DFT results

Zr₂RuSi₂ (zirconium ruthenium silicide) in Immm, no. 71 | DFT (PBEsol) (remark: without LO-TO splitting) | highest-frequency Γ mode without LO–TO splitting 445 cm^-1
Mn₂AlSn₃Si₃ (manganese aluminum tin silicide) in I4mm, no. 107, double counting: fixed, bands: pbesol, kelvin: 600 | PBEsol+DMFT at 600 K with a fixed double counting | magnetic-ion character at the poorer band edge in DMFT, set to 0 if gapless or if a wide band determines the gap 0.00 %
PbCu₂O₂ (lead copper oxide) in C2/c, no. 15 | r2SCAN meta-GGA | average Bader volume of Pb 21.9 Å^3 | average Bader volume of Cu 14.7 Å^3 | average Bader volume of O 11.9 Å^3
MoW₃Se₂S₆ in P-6m2, no. 187 | r2SCAN+rVV10 shifted to the HSE06 gap | static refractive index n(0) 3.42 | high-frequency dielectric constant 11.7 | real part of the complex refractive index at 589 nm 4.34 | long-wavelength birefringence 0.737 | birefringence Δn at 589 nm 1.685 | optical absorption edge at 1 μm⁻¹ (direct transitions only) 1.97 eV
amorphous Sb38Se62 | r2SCAN+rVV10 (remark: a learned potential made the glass; this method failed its lab check; its conductivities tend to be low) | Allen-Feldman thermal conductivity at room temperature 0.181 W/m-K | thermal diffusivity (300 K) 0.136 mm²/s
Ba₂CaReO₆ (barium calcium rhenium oxide) in P-1, no. 2 | r2SCAN meta-GGA | heat of formation -2.78 eV/atom
ScY₃Si₂C in Immm, no. 71 | r2SCAN meta-GGA | elastic stiffness constant C11 198 GPa | elastic stiffness constant C12 27.0 GPa | elastic stiffness constant C13 43.0 GPa | elastic stiffness constant C22 205 GPa | elastic stiffness constant C23 30.5 GPa | elastic stiffness constant C33 181 GPa
Mo-Fe compound Mo₄Fe₂₅ in I-43m, no. 217 | r2SCAN meta-GGA | V/N 12.4 Å3/atom
CaPt₃B (calcium platinum boride) in P4mm, no. 99 | r2SCAN meta-GGA | crystallographic density D_x 13.45 g cm⁻³ | mean NN distance 2.265 Å | unit-cell edge length a 3.987 Å | lattice constant c 4.940 Å | average distance from the Ca site to its 16 nearest neighbors 3.103 Å
CrBaAsO₆ in P312, no. 149, calculated at 600 K | r2SCAN+U | 100 × F_cubic/F_harmonic at classical thermal displacements 19 | percent of heat-carrying phonon scattering due to four-phonon processes 11 | percentage of κ_lat carried by phonon coherences 19
TaMoO₅ (tantalum molybdenum oxide) in C2/c, no. 15 | r2SCAN+U shifted to the HSE06 gap | static refractive index n(0) 2.52 | high-frequency dielectric constant 6.36 | real part of the complex refractive index at 589 nm 2.75 | long-wavelength birefringence 0.562 | birefringence Δn at 589 nm 0.756 | optical absorption edge at 1 μm⁻¹ (direct transitions only) 1.84 eV
Zn₃CdSeTe₃ in Amm2, no. 38 | PET-OMat-S+D3(BJ) (machine-learned potential) | wavenumber of the lowest-lying optical phonon at the Brillouin zone centre (negative if imaginary) 30.82 cm^-1
Mg2Zn2SSe3 in P3m1, -2% uniaxial strain along [11-20] | B1WC | calculated lowest direct bandgap 2.515 eV
Mg2TiFeRh4 in P4/mmm | r2SCAN meta-GGA | μ_0M_s 0.44 T | Fermi-level spin polarization 11 %
C₂H₂N₈O₃Pb in C2/c, no. 15 | r2SCAN and r2SCAN+rVV10 | static dielectric constant 12.7
Hf2Rh2BiAs in Pm | r2SCAN meta-GGA | V/N 20.0 Å3/atom
Zr-Ti-Ta-Mo compound ZrTiTa₄Mo₆ in C2/m, no. 12, at 7.5 gigapascals | r2SCAN meta-GGA | average DOS within approximately ±0.4 eV of the Fermi level 0.951 states/eV per atom
Nb-Co-Rh compound Nb₂Co₃Rh₃ in Pmmm, no. 47 | r2SCAN with spin–orbit coupling | spin magnetization μ₀M 0.37 T
SnGeSi₂O₈ in Immm, no. 71 | WC | V/N 9.5 Å3/atom
InTiNbO₆ (indium titanium niobium oxide) in P4₂nm, no. 102 | r2SCAN meta-GGA | heat of formation -2.74 eV/atom
CdNSe₂S in P-1, no. 2 | vdW-DF-cx (remark: doubtful: it includes the strain energy of another functional's geometry) | mixing enthalpy with respect to R-3 CdNSe₃ and R-3 CdNS₃ -7.591 meV per atom
NaHF₂ in I4/mcm, no. 140 | r2SCAN shifted to the HSE06 gap | optical absorption edge at 1 μm⁻¹ (direct transitions only) 9.51 eV | calculated onset energy in excess of the band gap E_g 0.05 eV | optical absorption edge at 10 μm⁻¹ (direct transitions only) 10.23 eV | direct absorption coefficient at 589 nm 0.00 per μm | maximum theoretical PV efficiency for a 0.5-micrometer-thick absorber (direct absorption only) 0.0 %
LaY2Al in Immm | r2SCAN meta-GGA | 5d-projected electron count per La site in the occupied bands 2.3 | mean energy of the filled lanthanum 5d states measured from the Fermi level -1.19 eV | 4f-projected electron count per La site in the occupied bands 0.1 | mean energy of the filled lanthanum 4f states measured from the Fermi level -0.73 eV | 4d-projected electron count per Y site in the occupied bands 2.0 | mean energy of the filled yttrium 4d states measured from the Fermi level -1.00 eV
RbKRuF₆ (rubidium potassium ruthenium fluoride) in P312, no. 149 | r2SCAN shifted to the HSE06 gap | static refractive index n(0) 1.46 | high-frequency dielectric constant 2.12 | real part of the complex refractive index at 589 nm 1.47 | long-wavelength birefringence 0.016 | birefringence Δn at 589 nm 0.018 | optical absorption edge at 1 μm⁻¹ (direct transitions only) 2.60 eV
K3NaZr2Te6 in C2/m | r2SCAN+rVV10 | hull distance 0.0 meV per atom | atomization energy per atom 3.78 eV/atom | crystallographic density D_x 4.54 g cm⁻³ | formation energy per atom including spin-orbit coupling -1.200 eV/atom
Cs₂Ac₂ZrSe₆ (cesium actinium zirconium selenide) in C2/m, no. 12, V_{Cs} center | DD-RSH-CAM (remark: further charges may be stable) | (+/-) transition level above the valence band 0.91 eV | (+/-) transition level below the conduction band 2.46 eV
a-B₂O₃-SiO₂-TiO₂-ZrO₂ (25.1 mol% TiO₂, 22.8 mol% ZrO₂ and 19.8 mol% B₂O₃, balance SiO₂) | r2SCAN+rVV10 (remark: a learned potential made the glass) | dens. 3.089 g cm⁻³ | elastic modulus 68.908 GPa | average cation CN 4.343 | average bond length d_avg 1.762 Å | formation energy E_f -3.006 eV/atom
Sr2ZnBi2 in Pbcm | r2SCAN+rVV10 | hull distance 0.0 meV per atom | atomization energy per atom 3.00 eV/atom | crystallographic density D_x 6.55 g cm⁻³ | formation energy per atom including spin-orbit coupling -0.845 eV/atom
Sr₂ZnZrSe₅ (strontium zinc zirconium selenide) in Cmc2₁, no. 36 | r2SCAN+rVV10 | band-gap shift per unit pressure -44.9 meV/GPa | calculated band gap volume deformation potential 2.14 eV | calculated change in the smallest direct energy gap per unit volumetric strain 1.92 eV | bulk modulus of elasticity 47.6 GPa
Ga₂TeSe₂ in Cc, no. 9, calculated at 300 K | r2SCAN+rVV10 | median phonon MFP for thermal transport 63 nm | median group velocity of heat-carrying phonons 1.7 km s⁻¹ | τ_median of heat-conducting phonons 34 ps
Nd-Ir compound NdIr₃ in R-3m, no. 166 | r2SCAN meta-GGA | hyperbolic window width 0.00 eV | avg. Im ε_inter for λ from 800 to 2500 nm 58
a-Si₀.₆Al₀.₄OxNy (N/(N+O) = 0.32) | r2SCAN+rVV10 (remark: a learned potential made the glass; this method failed its lab check; its conductivities tend to be low) | 100 K thermal conductivity by the Allen-Feldman (AF) method 0.482 W/m-K | 150 K thermal conductivity by the Allen-Feldman (AF) method 0.739 W/m-K | 200 K thermal conductivity by the Allen-Feldman (AF) method 0.930 W/m-K | 250 K thermal conductivity by the Allen-Feldman (AF) method 1.07 W/m-K | 400 K thermal conductivity by the Allen-Feldman (AF) method 1.32 W/m-K | 500 K thermal conductivity by the Allen-Feldman (AF) method 1.41 W/m-K